{"formula": "Co2NiCuAl4", "sg": "P4/mmm", "case": "neutral Ni on the Cu site (Ni_{Cu}), 32 atoms per supercell, pure elements as reference", "xc": "SevenNet-l3i5 (machine-learned potential)", "formation energy [eV]": -1.0}
{"formula": "Cs4ZnO3", "sg": "P21/c", "xc": "HSE06 hybrid DFT", "calculated minimum direct band gap [eV]": 3.36, "calculated band gap including spin-orbit coupling [eV]": 3.24}